Computed values

formula & symmetry & theory & result \\
\hline
cesium nickel hydride (Cs2NiH4) & I4/mmm & DFT-LDA & cell volume V (Z = 2) 282.8 Å³ \\
aluminum tin telluride (Al2SnTe) & I-42d & r2SCAN meta-GGA & conventional cell volume 484.7 Å³; number of formula units Z 4; volume per atom 30.30 Å³ \\
BaYb2NiO5 & Immm & SevenNet-l3i5 (machine-learned potential) & unit cell volume 234.5 Å³; number of atoms in the cell 18; volume per atom 13.03 Å³ \\
Mg2Si2P3Bi & C2 & r2SCAN+D4 & unit cell volume 368.2 Å³; number of atoms in the cell 16; volume per atom 23.01 Å³ \\